Experimental results

Zn | experimental | Sommerfeld coefficient 0.628 mJ/(mol K²)
In (normal state) | experimental | Sommerfeld coefficient 1.61 mJ/(mol K²)
Ti0.25Nb0.75 (normal state) | experimental | Sommerfeld coefficient 10.4 mJ/(mol K²)
U0.95Th0.05Al2 (Fd-3m, C15 Laves, from fit with spin-fluctuation term) | experimental | Sommerfeld coefficient 156.9 mJ/(mol K²)
Ti (P63/mmc, hcp) | experimental | Sommerfeld coefficient 3.36 mJ/(mol K²)
CeSi1.86 (low-temperature value, spin fluctuation system) | experimental | Sommerfeld coefficient 203 mJ/(mol K²)
UIr2 (Fd-3m, polycrystal, MgCu2 type) | experimental | Sommerfeld coefficient 62.4 mJ/(mol K²)
CsCrF4 (polycrystal, T-linear term of magnetic origin in a spin-liquid state, not conduction electrons) | experimental | Sommerfeld coefficient 7.8 mJ/(mol K²)
Sn (rough value) | experimental | Sommerfeld coefficient 1.84 mJ/(mol K²)
Nb0.2Re0.2Zr0.2Hf0.2Ti0.2 | experimental | Sommerfeld coefficient 5.7 mJ/(mol K²)
CePd2Si2 (normal state, extrapolated to 0 K) | experimental | Sommerfeld coefficient 250 mJ/(mol K²)
UPt5 (F-43m, AuBe5 type, C15b) | experimental | Sommerfeld coefficient 93 mJ/(mol K²)
Yb2Pt6Ga15 (P63/mmc, hexagonal Sc0.67Fe2Si5 type) | experimental | Sommerfeld coefficient 25.1 mJ/(mol K²)
In | experimental | Sommerfeld coefficient 1.67 mJ/(mol K²)
Nb | experimental | Sommerfeld coefficient 7.6 mJ/(mol K²)
Bi2Te3 (R-3m, uncertainty ±0.37, fitted below 2.3 K) | experimental | Sommerfeld coefficient 0.84 mJ/(mol K²)